Computed values

When rhombohedral rubidium bismuth beryllium chloride (RbBiBe₂Cl₈) (space group R3̄, No. 148) is calculated with hybrid DFT (HSE06), the theoretical band gap E_g is 4.55 eV.